Computed values

| formula | space group | theory | volume after relaxation with a machine learning potential [Å³ per atom] | formation energy ΔEf with structures relaxed and evaluated by a machine-learned interatomic potential [eV atom⁻¹] | ΔE_MLIP vs. competing phases (all phases MLIP-relaxed) [meV atom⁻¹] |
|---|---|---|---|---|---|
| Zr2MoN4 | C2/m | the learned potential PET-MAD, at its own relaxed structure and not DFT's | 11.45 | -1.318 | 76 |